First-principles data

Pd4Cu5Al (space group P-1); r2SCAN; E_above_hull 30 meV/atom; cohesive energy Ec 4.26 eV/atom; N(EF) 0.26 per eV per atom; γ_bare 6.1 mJ/(mol K²); density ρ 9.80 g cm⁻³
Fe15Ni (space group Pm-3m); r2SCAN; E_above_hull 0.0 meV/atom; cohesive energy Ec 4.69 eV/atom; N(EF) 0.60 per eV per atom; γ_bare 22.6 mJ/(mol K²); density ρ 8.00 g cm⁻³
Ni2Pt3 (space group P4/m); PBEsol, harmonic; upper bound over lower bound of the lowest phononic bandgap from DFT-PBEsol (taken as 1 without a gap) 1; PBEsol zero-point energy 28.3 meV/atom; S_vib (298 K, PBEsol) 175.5 J/(mol K)
TiIrPtFe (space group Pmmm); PBEsol+DMFT; Sommerfeld parameter γ 43.36 mJ/(mol K²)
MnNb4S8 (space group P63/mmc); r2SCAN; E_above_hull 0.0 meV/atom; cohesive energy Ec 5.35 eV/atom; N(EF) 0.39 per eV per atom; γ_bare 12.0 mJ/(mol K²); density ρ 4.65 g cm⁻³; vs experimental value: Mn0.25NbS2 (alloy, hexagonal, P63/mmc): density = 4.65 g/cm³
4H-SnS2; r²SCAN+rVV10; vibrational contribution to the entropy at 50 K 9.0 J/(mol K); vibrational contribution to the entropy at 100 K 26.7 J/(mol K); vibrational contribution to the entropy at 200 K 61.2 J/(mol K); vibrational contribution to the entropy at 298 K 87.0 J/(mol K); vibrational contribution to the entropy at 600 K 136.5 J/(mol K); vibrational contribution to the entropy at 1000 K 174.3 J/(mol K); vs experimental value: SnS2 (hexagonal, P-3m1): standard entropy = 87.4 J/(mol K) (298 K)
LaY3 (space group Cmcm); r2SCAN; E_above_hull 26 meV/atom; cohesive energy Ec 4.05 eV/atom; N(EF) 1.05 per eV per atom; γ_bare 9.88 mJ/(mol K²); density ρ 4.82 g cm⁻³
tetragonal ZnAu6Cu (space group P4/mmm, tetragonal); r2SCAN; E_above_hull 18 meV/atom; cohesive energy Ec 3.31 eV/atom; N(EF) 0.29 per eV per atom; γ_bare 5.44 mJ/(mol K²); density ρ 16.61 g cm⁻³; formation energy with SOC -0.084 eV/atom